Computed values

| Compound | Symmetry | Method | Remark | Result |
|---|---|---|---|---|
| YMo4N5 (yttrium molybdenum nitride) | Pbcm, #57 | r2SCAN | - | density 7.43 g/cm³; energy above competing phases 19 meV/atom; cohesive energy 5.89 eV/atom; states at Fermi level 0.25 per eV per atom |
| CaAgBi | Pnma | r2SCAN+rVV10 | - | density 7.56 g/cm³; energy above competing phases 9 meV/atom; cohesive energy 3.28 eV/atom; states at Fermi level 0.00 per eV per atom |
| Li2BeGeS4 | I-4, #82 | r2SCAN | - | density 2.53 g/cm³; energy above competing phases -13 meV/atom; cohesive energy 3.92 eV/atom |
| amorphous SiHfAlLaON (13.7 at.% Si, 11.7 at.% Hf, 8.9 at.% Al, 6.1 at.% La, 32.2 at.% O and 27.4 at.% N) | - | r2SCAN+rVV10 | a learned potential made the glass | density 5.770 g/cm³; Young's modulus 138 GPa; mean coordination of the cations 5.06; mean bond length 2.055 Å; formation energy -2.44 eV/atom |
| TlSbF4 | C2 | r2SCAN | - | density 5.830 g/cm³; mean distance to the nearest neighbour 2.117 Å; mean distance from the Tl site to its 8 nearest neighbours 2.923 Å |
| Fe–Co–Y–B glass (39 at.% Fe, 21 at.% Co, 15 at.% Y and 25 at.% B) | - | r2SCAN | a learned potential made the glass | density 6.50 g/cm³ |
| amorphous Ge–Si–Se–S (29 at.% Ge, 10 at.% Si, 20.7 at.% Se and 40.3 at.% S) | - | a learned potential | - | density 3.200 g/cm³; number density 36.251 atoms/nm³; mean coordination 2.747 |
| Zr2SiSe6 | P21/c | r2SCAN+rVV10 | - | density 4.88 g/cm³; energy above competing phases 5 meV/atom |
| amorphous Si–Te–Se (8 at.% Si, 14 at.% Te and 78 at.% Se) | - | r2SCAN+rVV10 | a learned potential made the glass | density 4.25 g/cm³ |
| ScHf6N9 (scandium hafnium nitride) | P-31m, #162 | r2SCAN | - | density 9.79 g/cm³; energy above competing phases 102 meV/atom; cohesive energy 7.14 eV/atom |
| amorphous aluminum lanthanum strontium oxide (La/(Al+La+Sr) = 0.25, Sr/(Al+La+Sr) = 0.1) | - | r2SCAN+rVV10 | a learned potential made the glass | density 4.19 g/cm³ |
| amorphous Fe–Ge–B–C (56 at.% Fe, 11 at.% Ge, 27 at.% B and 6 at.% C) | - | r2SCAN | a learned potential made the glass | density 7.014 g/cm³; mean coordination 10.98; mean bond length 2.390 Å; formation energy 0.107 eV/atom |
| Pt5TlAs (platinum thallium arsenide) | P4/mmm, #123 | PBEsol | - | density 18.08 g/cm³; energy above competing phases 27 meV/atom; states at Fermi level 0.17 per eV per atom |
| amorphous Si56Al26Zr18 oxynitride with 48% N | - | r2SCAN+rVV10 | a learned potential made the glass | density 3.435 g/cm³; Young's modulus 160.765 GPa; mean coordination of the cations 4.458; mean bond length 1.854 Å; formation energy -2.161 eV/atom |
| InAsSe | Pnma, #62 | vdW-DF-cx | - | density 5.76 g/cm³; energy above competing phases 45 meV/atom |
| Hf6NiAs2 (hafnium nickel arsenide) | P-62m, #189 | PBEsol | - | density 12.91 g/cm³; mean distance to the nearest neighbour 2.698 Å; lattice constant a 7.355 Å; lattice constant c 3.512 Å; mean distance from the Hf site to its first shell of neighbours 2.997 Å |
| Sr-In-Ga compound SrIn4Ga2 | Cmmm, #65 | r2SCAN | elastically unstable | density 6.38 g/cm³ |
| Ge6Ir4Te3Se3 | R-3 | r2SCAN+rVV10 | - | density 8.90 g/cm³; energy above competing phases 18 meV/atom; cohesive energy 4.81 eV/atom |
| V3Pb | Cmcm | PBEsol | - | density 9.546 g/cm³; mean distance to the nearest neighbour 2.519 Å; lattice constant a 5.589 Å; lattice constant b 10.05 Å; lattice constant c 4.460 Å; mean distance from the V site to its 12 nearest neighbours 2.794 Å |
| amorphous silicon boron aluminum oxide (B/(Si+B+Al) = 0.33, Al/(Si+B+Al) = 0.3) | - | r2SCAN+rVV10 | a learned potential made the glass | density 2.31 g/cm³ |
| Zr–Ta–W glass (59 at.% Zr, 36 at.% Ta and 5 at.% W) | - | r2SCAN | a learned potential made the glass | density 10.064 g/cm³; mean coordination 12.516; mean bond length 3.119 Å; formation energy 0.183 eV/atom |
| Ba2GeSiN4 | I-4, #82 | r2SCAN | - | density 5.933 g/cm³; mean distance to the nearest neighbour 2.030 Å; lattice constant a 5.679 Å; lattice constant c 7.488 Å; mean distance from the Ba site to its 4 nearest neighbours 2.787 Å |
| AlNiCu | Imma | r2SCAN | - | density 6.734 g/cm³; mean distance to the nearest neighbour 2.460 Å; lattice constant a 4.592 Å; lattice constant b 4.830 Å; lattice constant c 6.636 Å; mean distance from the Al site to its 16 nearest neighbours 2.790 Å |
| Li3MgBeAl7Sb4Te8 | P1, #1 | r2SCAN+rVV10 | - | density 4.16 g/cm³; energy above competing phases 25 meV/atom; cohesive energy 3.42 eV/atom |